{"formula": "bilayer with HfS2 on top of Bi2Te2Se", "xc": "r²SCAN+rVV10 with HSE06 band edges", "remark": "this method failed a lab check: barrier for holes", "hole barrier from the lower sheet into the upper [eV]": 1.164}
{"formula": "bilayer with WTe2 on top of W0.75Mo0.25Se2", "xc": "r²SCAN+rVV10 with HSE06 band edges", "remark": "this method failed a lab check: barrier for holes", "hole barrier from the lower sheet into the upper [eV]": -0.610}